Simulation summary

When a-W-Y-P-Al (20 at.% Y, 17 at.% P and 12 at.% Al, balance W) is calculated with r2SCAN meta-GGA (remark: a learned potential made the glass; the alloy has partly unmixed; this method failed its lab check), the κe + κL at 600 K is 6.89 W/mK.
When amorphous Cu58Zr42 is calculated with r2SCAN meta-GGA (remark: a learned potential made the glass; this method failed its lab check), the κe + κL at 600 K is 9.27 W/mK.